Q: What does r²SCAN give for Ba3Au4Zn2Al2 (space group P-3m1)?
A: The unscreened plasma energy of free electrons is 3.76 eV, the least unscreened plasma energy over polarisations is 2.43 eV, the lowest plasmon is 7.92 eV, the plasmonic quality −ε1/ε2 at 633 nm is 0.51, the sunlight absorbed by an opaque piece is 38 % and the daylight through a 10 nm film is 35 %.

Task: estimate the r²SCAN result for Sc4Mg3Sn (space group R-3m).
Answer: field gradient Vzz (Sn) -2.04 ×10²¹ V/m² and field gradient's asymmetry (Sn) 0.28